Compound  Symmetry  Theory  net magnetic moment excluding Pm 4f moments [μB per formula unit]  Magnetisation without the promethium 4f contribution [T]
Pm2CeK3Se6  C2/m, monoclinic  r²SCAN+rVV10  1  0.032